Simulation summary

Formula	Symmetry	Theory	Conduction-band effective mass [mₑ]
PbTa2V2O11	R-3m	r²SCAN	1.40
CuCNSe	R3m, #160	PBEsol	0.47
OsAgCl<sub>6</sub>	P4<sub>2</sub>/m, #84	r²SCAN	3.80
ordered Mg<sub>0.5</sub>Zn<sub>0.5</sub>O	Pmc2<sub>1</sub>, #26	HSE06 with spin-orbit coupling where it matters, over all directions	0.32
Rb<sub>3</sub>CsAs<sub>4</sub>H<sub>4</sub>	P1, #1	r²SCAN	0.44
PtRb<sub>2</sub>SeS	Imm2, #44	r²SCAN+rVV10	0.76
VKSbI<sub>6</sub>	P312, #149	r²SCAN+U+rVV10	1.10
ordered Sr<sub>0.75</sub>Ca<sub>0.25</sub>O	P-43m, #215	PBEsol	0.40